Simulation summary

Hf3P2 [Pnma, #62], (001) surface, terminated by a half layer of P over Hf
functional: DFT (r2SCAN)
specific surface energy: 1.8 J m-2

Y4Mn3Al5 [P-6m2, #187], (20-23) surface
functional: DFT (r2SCAN)
specific surface energy: 1.4 J m-2

CdSiSb2 [I-42d, #122], (211) surface
functional: r²SCAN+rVV10
specific surface energy: 0.7 J m-2

HgXe7I8F56 [C2/m, #12], (001) surface
functional: r²SCAN+rVV10
specific surface energy: 0.2 J m-2

Ba8Au4AsP3 [Pm-3m, #221], (111) surface
functional: r²SCAN+rVV10
specific surface energy: 0.7 J m-2

Th2AlH4 [I4/mcm, #140], (310) surface, terminated by H over Th
functional: DFT (r2SCAN)
specific surface energy: 1.1 J m-2

RuPSe [P21/c], (100) surface, ending in Se over Ru
functional: DFT (r2SCAN)
specific surface energy: 0.5 J m-2

Pt2Ag5 [C2/m, #12], (100) surface, 8.9 Å thick
functional: MACE-MPA-0 (machine-learned potential)
specific surface energy: 1.4 J m-2

FeSiB [C2/m, #12], (11-2) surface
functional: DFT (r2SCAN)
specific surface energy: 2.0 J m-2

Ba8AuBi5 [I-4], (100) surface
functional: r²SCAN+rVV10
specific surface energy: 0.6 J m-2

ordered IrGe0.25Si0.75 [Pm, #6], (11-1) surface
functional: DFT (r2SCAN)
specific surface energy: 1.9 J m-2

Ti3Nb2Ru5 [P4/mmm], (101) surface, 9.0 Å film
functional: PET-OMat-S (machine-learned potential)
specific surface energy: 2.6 J m-2

NaSr3NbO6 [R-3c], (01-12) surface
functional: DFT (r2SCAN)
specific surface energy: 1.1 J m-2

oxygen monofluoride (OF) [C2/c, #15], (10-3) surface
functional: r²SCAN+rVV10
specific surface energy: 0.1 J m-2

Fe3GaSi2 [P4/mmm, #123], (103) surface, without spin polarization
functional: DFT (r2SCAN)
specific surface energy: 2.1 J m-2

Hf2Mn3Ni [R-3m], (01-15) surface
functional: DFT (r2SCAN)
specific surface energy: 2.2 J m-2

BaBi3 [Pm-3m, #221], (111) surface, terminated by BaBi3 over BaBi3
functional: r²SCAN+rVV10
specific surface energy: 0.5 J m-2

In3B2PAs4 [Imm2, #44], (100) surface, 5.7 Å thick
functional: hybrid DFT (HSE06)
remark: doubtful: it includes the strain energy of another functional's geometry
specific surface energy: 0.5 J m-2

MnCr2O6 [P42/mnm, #136], (101) surface
functional: DFT (r2SCAN)
specific surface energy: 1.1 J m-2

BaSrGe [Pnma, #62], (011) surface
functional: DFT (r2SCAN)
specific surface energy: 0.6 J m-2

Hf2ZrGaC [Cmcm, #63], (150) surface
functional: DFT (r2SCAN)
specific surface energy: 2.1 J m-2

HfSe2I2 [C2/m, #12], (11-2) surface
functional: r²SCAN+rVV10
specific surface energy: 0.2 J m-2

Ta2Ni3 [P4/nmm], (100) surface, 9.4 Å film
functional: DFT (r2SCAN)
specific surface energy: 3.1 J m-2

PrSF [P4/nmm, #129], (100) surface, 3.9 Å thick
functional: PET-OMat-S+D3(BJ) (machine-learned potential)
specific surface energy: 0.8 J m-2